First-principles data

With r2SCAN meta-GGA, we obtain for Er2Ir3Ga (R-3m) a unit cell volume (hexagonal axes, Z = 3) of 315.6 Å³ and a volume per atom of 17.53 Å³.

With r2SCAN meta-GGA, we obtain for Cu2O (Cmcm) a unit cell volume of 156.8 Å³ and a number of atoms in the cell of 12.

With WC, we obtain for tetragonal thallium gallium ditelluride (I4/mcm, no. 140) a unit cell volume of 480.6 Å³ and a number of formula units Z of 4.

With DFT (PBE), we obtain for orthorhombic Al5 Ga1 In2 (Fmmm, no. 69) a unit cell volume (32 atoms) of 629.4 Å³.

Calculations on TeMoO6 (P4cc) with SevenNet-l3i5 (machine-learned potential) yield a unit cell volume of 218.5 Å³ and a number of formula units Z of 2.

With HSE06 hybrid DFT, we obtain for orthorhombic lanthanum titanium trioxide (Imma, no. 74) a unit cell volume (Z = 4) of 241.9 Å³.

Calculations on L11 PtCu (R-3m, no. 166) with MEAM (force field) yield a unit cell volume (hexagonal axes, 6 atoms) of 82.90 Å³.

With PBE+D3(BJ), we obtain for zinc-blende cadmium(II) selenide a unit cell volume (Z = 4) of 229.5 Å³.

With r2SCAN meta-GGA, we obtain for orthorhombic Ba3 Hf1 O9 Ti2 (Pmm2, no. 25) a unit cell volume of 202.6 Å³ and a number of atoms in the cell of 15.

Calculations on trigonal S4 Sn1 Ti1 (P3m1, no. 156) with PBE+D3(BJ) yield a unit cell volume (Z = 1) of 123.8 Å³ and a volume per atom of 20.64 Å³.

Calculations on monoclinic Cd5 S1 Te4 (Cm, no. 8) with DFT (PBEsol) yield a unit cell volume of 637.8 Å³ and a number of atoms in the cell of 20.

Calculations on tetragonal Al2 Li1 Sc3 (P4/mmm, no. 123) with r2SCAN meta-GGA yield a unit cell volume of 119.8 Å³, a number of atoms in the cell of 6 and a volume per atom of 19.96 Å³.

Calculations on tetragonal Be1 Cu2 Te4 Ti1 (I-4, no. 82) with r2SCAN meta-GGA yield a unit cell volume of 416.2 Å³, a number of formula units Z of 2 and a volume per atom of 26.01 Å³.

With r2SCAN meta-GGA, we obtain for In3N (P-3m1) a unit cell volume of 175.9 Å³ and a number of atoms in the cell of 8.

With HSE06 hybrid DFT, we obtain for hexagonal Ca6 S5 Se1 (P-62m, no. 189) a unit cell volume of 287.5 Å³ and a number of atoms in the cell of 12.

With DFT (PBEsol), we obtain for trigonal Cs1 O7 Pb2 Rb1 Sn2 (P3, no. 143) a unit cell volume of 286.8 Å³ and a number of atoms in the cell of 13.